DFT results

| compound | space group | theory | result |
|---|---|---|---|
| monoclinic nickel protactinium oxide (Ni<sub>3</sub>Pa<sub>2</sub>O<sub>8</sub>) | C2/m, #12 | r2SCAN+U | E above hull 128 meV atom⁻¹; crystal density 8.05 g/cm³; formation energy per atom including spin-orbit coupling -2.585 eV/atom |
| monoclinic rubidium hexachlorouranate(IV) | P2<sub>1</sub>/c, #14 | r2SCAN+U | E above hull 0.0 meV atom⁻¹; crystal density 3.31 g/cm³ |
| triclinic lithium strontium iridium oxide (Li<sub>3</sub>Sr<sub>2</sub>IrO<sub>6</sub>) | P-1, #2 | r2SCAN meta-GGA | E above hull 106 meV atom⁻¹; cohesive energy per atom 4.74 eV/atom; crystal density 5.37 g/cm³; formation energy per atom including spin-orbit coupling -2.037 eV/atom |
| monoclinic strontium copper indium sulfide (SrCuInS<sub>3</sub>) | P2<sub>1</sub>/m, #11 | r2SCAN meta-GGA | E above hull 48 meV atom⁻¹; cohesive energy per atom 4.03 eV/atom; crystal density 4.61 g/cm³ |
| tetragonal thallium manganese chloride (Tl<sub>3</sub>MnCl<sub>7</sub>) | P4/mbm, #127 | r2SCAN+U+rVV10 | E above hull 103 meV atom⁻¹; crystal density 5.21 g/cm³; formation energy per atom including spin-orbit coupling -1.052 eV/atom |
| Co5RhS8 | F-43m | r2SCAN meta-GGA | E above hull 57 meV atom⁻¹; cohesive energy per atom 4.27 eV/atom; crystal density 5.14 g/cm³ |
| monoclinic Au<sub>2</sub>B<sub>2</sub>Se<sub>3</sub>S | C2, #5 | r2SCAN meta-GGA | E above hull 235 meV atom⁻¹; cohesive energy per atom 3.73 eV/atom; crystal density 7.84 g/cm³; formation energy per atom including spin-orbit coupling 0.001 eV/atom |
| monoclinic sodium beryllium indium bromide (NaBeInBr<sub>4</sub>) | P2<sub>1</sub>/m, #11 | r2SCAN+rVV10 | E above hull 11 meV atom⁻¹; cohesive energy per atom 3.15 eV/atom; crystal density 3.98 g/cm³ |
| tetragonal lithium copper scandium fluoride (LiCuScF<sub>6</sub>) | P4<sub>2</sub>nm, #102 | r2SCAN meta-GGA | E above hull 30 meV atom⁻¹; cohesive energy per atom 4.82 eV/atom; crystal density 3.70 g/cm³ |
| cubic rubidium copper hydride (RbCuH<sub>2</sub>) | Fd-3m, #227 | r2SCAN meta-GGA | E above hull 58 meV atom⁻¹; cohesive energy per atom 2.46 eV/atom; crystal density 4.29 g/cm³ |
| rhombohedral lithium plutonium oxide (Li<sub>6</sub>PuO<sub>6</sub>) | R-3m, #166 | r2SCAN meta-GGA | E above hull 1 meV atom⁻¹; cohesive energy per atom 4.63 eV/atom; crystal density 4.33 g/cm³; formation energy per atom including spin-orbit coupling -2.381 eV/atom |
| triclinic V<sub>6</sub>O<sub>7</sub>F<sub>5</sub> | P1, #1 | r2SCAN+U | E above hull 28 meV atom⁻¹; crystal density 4.39 g/cm³ |